First-principles data

Compound, Symmetry, Method, Remark, E_f [eV atom⁻¹]
C17H17O5P, P2_1, r²SCAN+rVV10, -, -0.3
WOs, Pmma, r2SCAN, -, 0.1
Ni2Cu4Al9, P-3m1, SevenNet-0 (machine-learned potential), -, -0.4
BaSrH3I, C2/m, PET-OMat-S (machine-learned potential), -, -0.9
AgGaI4, I-4, PBEsol, -, -0.6
Ba2SiGeO6, P21, WC, doubtful: it includes the strain energy of another functional's geometry, -2.8
LaNiC2, Amm2, HSEsol, -, -0.3
Y2Ru3Ni, R-3m, PET-OMat-S (machine-learned potential), -, -0.3
AuInPd, R-3m, r2SCAN, -, -0.2
LaV3O9, C222_1, r2SCAN, -, -2.8
GdCoGe, P4/nmm, r2SCAN, -, -0.6
AgAu2InBi2, P-4m2, PBEsol+D3, -, 0.0